Simulation summary

Crystal  Space group  Functional  Remark  Magnetic moment per formula unit [μB]
LaRh3GaGe  No. 187  r2SCAN meta-GGA  -  0.00
La5ZnI4  No. 87  r²SCAN+rVV10  -  0.00
CuSc3O6  No. 2  r2SCAN meta-GGA  -  0.00
VSnS4  No. 10  PBE+D3(BJ)  another spin order may be lower  0.73
CaMnTc2O6  No. 31  r²SCAN+U  -  0.00
RbGeH3  No. 62  r2SCAN meta-GGA  -  0.00
Tl3USn2Se6  C2/m  r²SCAN+rVV10  -  0.00
Ho2IrCu  P21/m  r2SCAN meta-GGA  4f moments left out  0.00
AuICl  No. 72  r²SCAN+rVV10  -  0.00
PtCrO2  C2/m  DFT (PBE)  -  0.00
FeB-type LaCu  -  r2SCAN meta-GGA  -  0.00
Mn4H7  No. 11  r²SCAN+rVV10  -  0.00
WReB4  No. 51  r2SCAN meta-GGA  -  0.00
Ti2FeAuCo2Al2  No. 115  AM05  -  0.00
RbLiCe2Se4  No. 63  r²SCAN+rVV10  -  0.00
IrPtRu2Ni4Si4  No. 107  TPSS  another spin order may be lower  1.21
CuAl2P5  No. 31  r2SCAN meta-GGA  -  0.00
Na4Ni5O10  No. 12  r²SCAN+U  the magnetic order is undecided  0.00
Cs3Ce2PuSe6  No. 12  r²SCAN+rVV10  -  7.00
CaBi30TcSe40S8  No. 1  r²SCAN+rVV10  the magnetic order is undecided  3.00
IrPdB  No. 43  r2SCAN meta-GGA  -  0.00
Ta2Cr2C3  No. 12  r2SCAN meta-GGA  -  0.00
CuAg2Zn3  No. 123  r2SCAN meta-GGA  -  0.00
Fe8Ir  No. 139  r2SCAN meta-GGA  -  22.50